crystal, symmetry, system, functional, remark, result
ThSrRb2S4, P2/m, V_Sr, r2SCAN+rVV10 with HSE06 band edges, further charges may be stable, photoluminescence linewidth at 300 K for recombination of a conduction-band electron with the defect in charge state -1 0.46 eV
MoW6, R-3, -, r2SCAN, -, stiffness matrix element C11 518 GPa; stiffness matrix element C12 206 GPa; stiffness matrix element C13 216 GPa; stiffness matrix element C33 508 GPa; stiffness matrix element C44 165 GPa; stiffness matrix element C14 -7.8 GPa
GaB2P3, P3m1, -, r2SCAN, -, formation energy -0.3 eV/atom
Au4PtCr3, P2/m, uniaxially strained by +1.2% along [100], PET-OMat-S (machine-learned potential), -, ΔE vs. the undeformed cell 0.720 meV per atom; stress along the uniaxial loading direction (positive for tension) 1.421 GPa
Zn3O2H2F4, Pnnm, -, r2SCAN, -, O-site Vzz 10.4 ×10²¹ V/m²; quadrupole asymmetry parameter for oxygen 0.14; absolute value of the nuclear quadrupole coupling constant of oxygen 6.46 MHz; highest zero-field quadrupole resonance frequency of the O nuclei 1.93 MHz; H-site Vzz 4.15 ×10²¹ V/m²; quadrupole asymmetry parameter for hydrogen 0.03
SnSi3, Cm, (001)-plane biaxial strain: +3%, r2SCAN, without LO-TO splitting, ω_max(Γ) 462 cm^-1
Al7CuCa2, P4mm, -, SG4, -, cell volume per atom 20 Å³ per atom
In3Pd4Ti, P4/mmm, -, r2SCAN, -, 3d-projected local density of states at the Fermi level per eV per titanium atom 1.81; 4d-projected local density of states at the Fermi level per eV per palladium atom 0.26; 5s-projected local density of states at the Fermi level per eV per indium atom 0.074; 5p-projected local density of states at the Fermi level per eV per indium atom 0.36